Formula  Symmetry  Case  Theory  Remark  Result  measured
Al₅PAsSb₃  Imm2  -  SevenNet-l3i5+D3(BJ) (machine-learned potential)  -  lowest ω_opt(Γ) (< 0 if imaginary) 51.80 cm^-1  -
chalcopyrite ZnSiSb₂  -  -  PBEsol  -  lowest ω_opt(Γ) (< 0 if imaginary) 52.61 cm^-1  -
Sc₆SiGeC₂  Fm-3m  -0.8% biaxial strain in the (001) plane  PBEsol  -  lowest ω_opt(Γ) (< 0 if imaginary) 84.67 cm^-1  -
AgCrHf  P4/nmm  on the lattice of HfNbAg  PBEsol  -  lowest ω_opt(Γ) (< 0 if imaginary) -36.70 cm^-1  -
FeMn4  I4/m  on the lattice of FeNi4  MEAM (force field)  -  lowest ω_opt(Γ) (< 0 if imaginary) 170.1 cm^-1  -
In₂Cu₂Ag₂TiZr  P-4m2  -  PBEsol  -  lowest ω_opt(Γ) (< 0 if imaginary) 39.46 cm^-1; e-ph resistivity at 300 K (I ∥ ab) 24.97 μΩ cm; ρ_c (phonon-limited, 300 K) 23.98 μΩ cm; dimensionless electron–phonon coupling λ_el-ph 0.341; electronic mean free path at T = 300 K 5.769 nm  -
Au₂MgSrSi₂  P-3m1  -  SevenNet-0 (machine-learned potential)  -  lowest ω_opt(Γ) (< 0 if imaginary) 34.05 cm^-1  -
ordered Y₂Se₂.₅S₀.₅  P-1  -  PBEsol  -  lowest ω_opt(Γ) (< 0 if imaginary) 62.44 cm^-1; average ε_∞ 7.790; direction-averaged n(0) 2.791  -
wurtzite AlP  P6₃mc  +1.6% biaxial strain in the (0001) plane  PBEsol  -  lowest ω_opt(Γ) (< 0 if imaginary) 101.0 cm^-1; Tr(κ_L)/3 at 300 K 73.03 W m⁻¹ K⁻¹; lattice contribution to the thermal conductivity normal to the c axis at 300 K 73.73 W m⁻¹ K⁻¹; c-axis lattice thermal conductivity at 300 K 71.62 W m⁻¹ K⁻¹; mean phonon thermal conductivity κ_ph at 300 K, excluding phonon-isotope scattering 73.03 W m⁻¹ K⁻¹  unstrained AlP (cubic, F-43m): thermal conductivity 92 W/(m K); unstrained AlP (zincblende, F-43m): thermal conductivity 0.9 W/(cm K), or 90 W/(m K)
TaSe₂  R-3m  +1% biaxial strain in the (0001) plane  HSE06+D3(BJ)  -  lowest ω_opt(Γ) (< 0 if imaginary) 157.7 cm^-1  -
InCo₂Sc  Fm-3m  -  SevenNet-l3i5 (machine-learned potential)  -  lowest ω_opt(Γ) (< 0 if imaginary) 105.4 cm^-1  -
Hf2ZrMoSi2  Fmm2  -  PET-OMAD-S (machine-learned potential)  -  lowest ω_opt(Γ) (< 0 if imaginary) 104.6 cm^-1  -
Ti6InGa  P-6m2  -  PBEsol  -  lowest ω_opt(Γ) (< 0 if imaginary) 108.5 cm^-1  -
NiS₂  P-3m1  -  HSE06+D3(BJ)  -  lowest ω_opt(Γ) (< 0 if imaginary) 269.9 cm^-1  -
ordered AlP₀.₇₅Sb₀.₂₅  P3m1  on the lattice of Ga4P3Sb  MACE-MPA-0 (machine-learned potential)  -  lowest ω_opt(Γ) (< 0 if imaginary) 59.69 cm^-1  -
InGa3PBi3  Pmm2  -  HSE06  -  lowest ω_opt(Γ) (< 0 if imaginary) 24.94 cm^-1  -
Au3GaBi2  I4/mmm  on the lattice of Au3SnBi2  HSE06  -  lowest ω_opt(Γ) (< 0 if imaginary) -35.75 cm^-1  -
ordered Hg₀.₅Zn₀.₅Se  Pmc2₁  -  LDA  -  lowest ω_opt(Γ) (< 0 if imaginary) 24.53 cm^-1  -
BiNi₄In₄Sb₃  P-43m  -  PBEsol  -  lowest ω_opt(Γ) (< 0 if imaginary) 57.63 cm^-1  -
PbSi₅  C2/m  -  PBEsol  -  lowest ω_opt(Γ) (< 0 if imaginary) 34.90 cm^-1  -
Na2LiSb  F-43m  -  optB88-vdW  -  lowest ω_opt(Γ) (< 0 if imaginary) 105.7 cm^-1  -
GaIn₂Sc₃N₆  P3m1  -  r²SCAN+D3(BJ)  -  lowest ω_opt(Γ) (< 0 if imaginary) 58.21 cm^-1; average ε_∞ 6.234; direction-averaged n(0) 2.497  -
Be₂LiNaP₂  P-3m1  on the lattice of NaLiBe2As2  PBEsol  -  lowest ω_opt(Γ) (< 0 if imaginary) 103.5 cm^-1; average ε_∞ 8.636; direction-averaged n(0) 2.939  -
NiPtAl2  Fm-3m  -  PET-OMat-S (machine-learned potential)  -  lowest ω_opt(Γ) (< 0 if imaginary) 112.5 cm^-1  -
infinite-layer NiLaO₂  -  -2% biaxial strain in the (100) plane  HSE06  doubtful  lowest ω_opt(Γ) (< 0 if imaginary) -121.9 cm^-1  -
Mg₂SiO₄  Cmc2₁  +2.4% biaxial strain in the (001) plane  r2SCAN  -  lowest ω_opt(Γ) (< 0 if imaginary) 88.07 cm^-1; average ε_∞ 3.115; direction-averaged n(0) 1.765  unstrained Mg2SiO4 (olivine): refractive index 1.651 (at 589 nm, mean index)
LiCdPTe4  I-4  -  optB88-vdW  -  lowest ω_opt(Γ) (< 0 if imaginary) 25.56 cm^-1  -
Ag₈SF₆  R-3  +1.5% biaxial strain in the (10-10) plane, other dimensions held  r2SCAN  -  lowest ω_opt(Γ) (< 0 if imaginary) 31.02 cm^-1  -
Cu₂Co₂MoTa₃  P4mm  -  SevenNet-l3i5 (machine-learned potential)  -  lowest ω_opt(Γ) (< 0 if imaginary) 21.60 cm^-1  -
SnZn₂SiO₆  R3  -  rigid-ion Morse (force field)  -  lowest ω_opt(Γ) (< 0 if imaginary) 134.6 cm^-1  -
Cu₂AuY₃  P4/mmm  -  PET-MAD-S 1.6 (machine-learned potential)  -  lowest ω_opt(Γ) (< 0 if imaginary) 52.68 cm^-1  -
Au₂CuTa₄  Cmmm  on the lattice of Ta4CuNi2  r2SCAN  -  lowest ω_opt(Γ) (< 0 if imaginary) 81.03 cm^-1  -